Simulation summary

Task: estimate the PBEsol + spin-orbit coupling result for YScPt2Ga2 (P-3m1).
Answer: resistivity at 300 K (a) 38 μΩ cm and resistivity at 300 K (c) 33 μΩ cm

Task: estimate the r2SCAN meta-GGA result for C40 TaSi2.
Answer: resistivity at 300 K (a) 37 μΩ cm and resistivity at 300 K (c) 20 μΩ cm
When it is measured, the resistivity is 40.1 μΩ cm (CrSi2 type, single crystal, in the basal plane, 298 K) and the resistivity is 20.2 μΩ cm (CrSi2 type, single crystal, along c, 298 K).

Task: estimate the DFT (PBEsol) result for D019 Fe3Sn (P63/mmc, No. 194).
Answer: resistivity at 300 K (a) 30 μΩ cm and resistivity at 300 K (c) 13 μΩ cm